Formula & Space group & System & Functional & Remark & Result \\
\hline
zirconium chloride (ZrCl₃) & C2/m, #12 & - & r²SCAN+rVV10 & - & average phonon frequency of the Zr atoms 180 1/cm; average phonon frequency of the Cl atoms 188 1/cm \\
CuGaSe₂ (101) grown on InGaO₃ (112̄0) & - & - & r²SCAN+rVV10 & - & W_sep 0.99 J/m2; minimum interfacial distance 1.79 Å; interface dipole Δ 1.00 eV \\
cesium calcium titanium fluoride (CsCaTiF₆) & C2/m, #12 & - & r²SCAN+U & - & saturation magnetisation μ_0M_s 0.071 T \\
P-6m2 MoC(10-10) on P63mc CdSe(11-20) & - & - & r²SCAN+rVV10 with HSE06 band edges & this method failed a lab check: a barrier's change between two metals on one substrate & n-type SBH 0.01 eV; p-type SBH 1.45 eV \\
CsRbLi₂Cd₂Te₄ & C222, #21 & - & DFT-LDA & - & mean atomic volume 30 Å³/atom \\
intermetallic PtAg₅Au₄ & P4/mmm, #123 & - & r2SCAN meta-GGA & - & bandgap calculated with spin–orbit coupling (SOC) 0.00 eV \\
intermetallic Ca₄Cu₃In & Pmm2, #25 & - & r2SCAN meta-GGA & - & ΔEf -0.2 eV per atom \\
Sr₃SiO (100)/BaZrO₃ (110) interface & - & - & r²SCAN+rVV10 with HSE06 band edges & - & valence-band edge of Sr₃SiO above that of BaZrO₃ 4.55 eV; conduction-band edge of Sr₃SiO above that of BaZrO₃ 0.554 eV \\
HfNi6Sb & P4/mmm & - & r2SCAN meta-GGA & - & elastic stiffness C11 289 GPa; elastic stiffness C12 141 GPa; elastic stiffness C13 150 GPa; elastic stiffness C33 272 GPa; elastic stiffness C44 108 GPa; elastic stiffness C66 104 GPa \\
MoP (101̄0) grown on VP (101̄0) & - & - & r²SCAN+rVV10 & - & W_sep 2.74 J/m2; minimum interfacial distance 2.45 Å; ΔΦ (MoP relative to VP) 0.47 eV \\
scandium rhodium carbide (ScRh₃C) & Pm3̄m, #221 & - & HSE03 & - & computed band gap Eg 0.0 eV \\
lithium tungsten chloride (LiWCl₆) & P1, #1 & - & r²SCAN+U+rVV10 & - & asymptotic Curie temperature 4.6 K \\
lanthanum vanadium germanide (LaVGe₃) & P6₃/mmc, #194 & - & r2SCAN meta-GGA & - & ρλ along the worst axis 310 ×10⁻¹⁶ Ω m² \\
nickel gallium germanide (Ni₅Ga₂Ge) & I4/mmm, #139 & - & r2SCAN meta-GGA & - & orbital-resolved DOS at EF for Ni 3d (eV⁻¹ per Ni atom) 0.47; orbital-resolved DOS at EF for Ga 4s (eV⁻¹ per Ga atom) 0.028; orbital-resolved DOS at EF for Ga 4p (eV⁻¹ per Ga atom) 0.21; orbital-resolved DOS at EF for Ge 4s (eV⁻¹ per Ge atom) 0.054; orbital-resolved DOS at EF for Ge 4p (eV⁻¹ per Ge atom) 0.25 \\
strontium lanthanum aluminum carbide (SrLa₂AlC) & P4/mmm, #123 & - & MACE-MPA-0 (machine-learned potential) & - & Hill shear modulus 30.07 GPa; aggregate Young's modulus Y (VRH) 75.16 GPa; elastic stiffness coefficient c11 90.88 GPa; elastic stiffness coefficient c12 38.11 GPa; elastic stiffness coefficient c13 25.94 GPa; elastic stiffness coefficient c33 89.63 GPa \\
InSb2S4F & C2/m & electrons & HSE06 with spin–orbit coupling & - & maximum PF/τ at 300 K 4.3 ×10¹⁰ W/(m K² s); maximum PF/τ at 600 K 11 ×10¹⁰ W/(m K² s); maximum PF/τ at 900 K 18 ×10¹⁰ W/(m K² s) \\
YNi2Si & Pnma & (101) surface, ending in Y over Y and Si & r2SCAN meta-GGA & - & work function Φ 2.9 eV \\
intermetallic YMn₃Ga₉ & C2/m, #12 & [001] axis strained uniaxially by -1.5% & GGA-PBEsol & - & mean atomic volume 15 Å³/atom \\
SmZrPt6 & Fm-3m & (100) surface & r2SCAN meta-GGA & - & work function Φ 4.7 eV \\
praseodymium nickel antimonide (Pr₁₂Ni₆Sb) & Im3̄, #204 & - & r²SCAN+rVV10 & 4f moments left out & magnetization M 0.0 μ_B/atom \\
Sc₂SiTe & R3̄m, #166 & - & r²SCAN+rVV10 & - & phonon mean-free-path at a normalised accumulated thermal conductivity of 0.5 at 300 K (Peierls–Boltzmann equation, r²SCAN) 37.3 nm; four-phonon (4ph) share of scattering among the phonons responsible for heat transport at 300 K from the Peierls–Boltzmann equation in r2SCAN 6.8 % \\
CoInPaS3 & Cmcm & - & r2SCAN meta-GGA & - & mean atomic volume 23 Å³/atom \\
intermetallic Ti₅Ta & Amm2, #38 & - & PET-OMat-S (machine-learned potential) & - & bulk modulus K 116 GPa \\
cadmium mercury telluride (Cd₆HgTe₇) & P1, #1 & - & r2SCAN meta-GGA & - & a-axis lattice constant 4.641 Å; b-axis length 8.034 Å; lattice parameter c 13.91 Å \\
strontium thorium neptunium nitride (Sr₃Th₂NpN₆) & C2/m, #12 & - & r2SCAN meta-GGA & - & site-resolved magnetic moment (Np) 2.70 μ_B \\
NaCl-type SrO & - & temperature: 300 K & r2SCAN meta-GGA & - & median phonon mean free path for heat conduction 99 nm; median velocity of the phonons responsible for heat conduction 3.2 km s⁻¹; thermal-conductivity-weighted median phonon lifetime 27 ps \\
intermetallic Y₃FeAl₅ & P6̄2m, #189 & - & PBEsol+SOC & not the ground state & DOS near EF (about ±0.2 eV) 0.834 states/eV per atom; maximum atom-resolved spin moment 1.247 μ_B; magnitude of the largest atomic orbital magnetic moment 0.133 μ_B \\
Ga₂Al₅As₅Sb₂ & R3m, #160 & - & r2SCAN meta-GGA & - & a-axis lattice constant 4.107 Å; lattice parameter c 70.47 Å; mass per unit volume 4.318 g cm⁻³; average nearest-neighbour interatomic distance 2.489 Å \\
silver zinc manganese selenide (AgZnMn₄Se₈) & F4̄3m, #216 & (111) surface plane & r2SCAN meta-GGA & - & specific surface energy 0.5 J/m2 \\
(001) intermetallic Ta₃Pd₂ surface & I4/mmm, #139 & terminated by Pd over Ta & r2SCAN meta-GGA & - & work function Φ 4.4 eV \\
rubidium lithium manganese bromide (Rb₂LiMnBr₆) & P3̄m1, #164 & - & r²SCAN+U+rVV10 & - & site-resolved magnetic moment (Mn) 4.16 μ_B; site-resolved magnetic moment (Br) -0.05 μ_B \\
barium cadmium phosphide (BaCdP) & C2/m, #12 & - & r²SCAN+rVV10 & - & energy above the ground-state hull 39 meV per atom; cohesive energy per atom 3.25 eV per atom; mass per unit volume 5.33 g cm⁻³ \\